1. Pb₃SnS₄ in Cmmm, orthorhombic, 6 GPa: r2SCAN first-shell S bond distance (max.) 2.922 Å, volumetric strain -8.481 %
2. TmAcWO₆ in P312, trigonal, O vacancy defect: DD-RSH-CAM (remark: further charges may be stable; 4f levels left out) (2+/+) CTL above the VBM 4.51 eV, (2+/+) CTL below the CBM 1.53 eV, (+/0) CTL above the VBM 4.78 eV, (+/0) CTL below the CBM 1.26 eV